Computed values

Calculations on MgZrGa (space group I4/mmm) with r²SCAN yield a resistivity times mean free path along worst axis of 49.1 ×10⁻¹⁶ Ω m².
Calculations on orthorhombic Au4InBi (space group Cmcm) with r²SCAN yield a resistivity times mean free path along worst axis of 27.4 ×10⁻¹⁶ Ω m².
Calculations on tetragonal Sr2Pt3InGa4 (space group P-4m2) with r²SCAN yield a resistivity times mean free path along worst axis of 36.9 ×10⁻¹⁶ Ω m².
With r²SCAN, we obtain for tetragonal Ca2Au5Al2 (space group P4/mmm) a resistivity times mean free path along worst axis of 20.0 ×10⁻¹⁶ Ω m².